Pd8SnSb2 (C2/m) by DFT-r2SCAN -> interband ε2 (0.5 eV) 69, interband ε2 (0.75 eV) 38, interband ε2 (1 eV) 29, interband ε2 (1.25 eV) 30, interband ε2 (1.5 eV) 23, interband ε2 (2 eV) 17
cubic Cs2AgBiCl6, -2.25% (001) biaxial strain, out-of-plane dimension fixed by DFT-PBEsol -> mean electron mass 0.37 electron masses
triclinic Li4As2O7 (No. 2) by DFT-r2SCAN -> elastic constant (C44) 29.7 GPa, elastic constant (C55) 35.6 GPa, elastic constant (C66) 26.8 GPa, elastic constant (C14) 1.2 GPa, elastic constant (C15) -3.5 GPa, elastic constant (C16) -8.0 GPa
orthorhombic ZnPbGeO4 (No. 26) by r²SCAN+rVV10 -> energy of formation -1.13 eV per atom
amorphous As45Te29Se26 by r²SCAN+rVV10 (remark: a learned potential made the glass) -> density 4.972 g/cm³, Young's modulus 18.167 GPa, mean coordination 2.490, mean bond length 2.547 Å, formation energy 0.055 eV/atom
rhombohedral Al3CrS6 (No. 146) by DFT-r2SCAN -> volume 17.7 Å³ per atom
cubic Ba2MgTeO6 (No. 225), (111) surface, top layer half a plane of Mg, then BaO3 by DFT-r2SCAN -> surface energy 1.20 J/m²
CaBr2(010)/PbTe(100) stack by r²SCAN+rVV10 with HSE06 band edges -> valence offset (film less substrate) -3.24 eV